Simulation summary

Q: What does DFT (r2SCAN) give for the gold/boron arsenide (110) interface?
A: The interfacial energy γ is 1.22 J/m^2.

Task: estimate the DFT (r2SCAN) result for Lu3Si5 on Si(111), with segregated Te.
Answer: interfacial energy γ 0.70 J/m^2

Task: estimate the DFT (r2SCAN) result for V2H on InGaAs2(001).
Answer: interfacial energy γ 0.76 J/m^2

Task: estimate the DFT (r2SCAN) result for Nb3Rh on CdZnTe2(001).
Answer: interfacial energy γ 0.88 J/m^2

Task: estimate the DFT (r2SCAN) result for the trinickel silicide/silicon(110) interface, with segregated Ti.
Answer: interfacial energy γ 0.23 J/m^2

Task: estimate the DFT (r2SCAN) result for Rh on Ge(111).
Answer: interfacial energy γ -1.71 J/m^2

Q: What does DFT (r2SCAN) give for VNi3 on F-terminated diamond(111)?
A: The interfacial energy γ is -3.24 J/m^2.

Task: estimate the DFT (r2SCAN) result for the CaGe/zinc oxide (0001) interface.
Answer: interfacial energy γ -1.62 J/m^2

Q: What does DFT (r2SCAN) give for the sodium/indium arsenide (110) interface?
A: The interfacial energy γ is -0.962 J/m^2.

Task: estimate the DFT (r2SCAN) result for the Ta₃B₄/AlGaSb₂(110) interface.
Answer: interfacial energy γ 1.38 J/m^2

Q: What does DFT (r2SCAN) give for the ZrPt₃/aluminum nitride (000-1) interface?
A: The interfacial energy γ is 1.86 J/m^2.

Q: What does DFT (r2SCAN) give for TaPd2 on InP(110)?
A: The interfacial energy γ is 0.57 J/m^2.